Computed values

Task: estimate the r²SCAN+rVV10 result for tetragonal H₅Na₄Rh(121) (I4/m) (remark: perhaps lowered by a distortion).
Answer: surface formation energy 0.2 J/m²

Task: estimate the HSEsol result for monoclinic As₃PSi₂Zn₂ (C2).
Answer: formation energy from the elements -0.3 eV atom⁻¹